compound; space group; system; theory; result
tetragonal RbNaO; P4/nmm, No. 129; electrons; HSE06 + SOC; "maximum S²σ/τ at room temperature 2.4 ×10¹⁰ W/(m K² s); maximum S²σ/τ at 600 K 6.8 ×10¹⁰ W/(m K² s); maximum S²σ/τ at 900 K 12 ×10¹⁰ W/(m K² s)"
half-Heusler TiIrAs; -; at 8 gigapascals; PBEsol+DMFT; "largest long-lived d-shell local moment in the paramagnetic state 0.000 Bohr magnetons; largest equal-time local magnetic moment of any d shell 1.540 Bohr magnetons"